Computed values

YZn5 in P6/mmm, No. 191 by DFT-r2SCAN → unit cell volume 99.36 Å³, number of atoms in the cell 6
Rb4Au4Se2TeS in Imm2, No. 44 by DFT-r2SCAN → unit cell volume (24 atoms) 808.3 Å³, volume per atom 33.68 Å³
NiHfTe4 in P-3m1 by r2SCAN+rVV10 → unit cell volume 2066 Å³, number of atoms in the cell 78
Ca2N in R-3m by CHGNet 0.3.0 (machine-learned potential) (remark: doubtful: it relaxed to a cell whose proportions differ from the given one's by over 8%) → unit cell volume (hexagonal axes, Z = 3) 242.1 Å³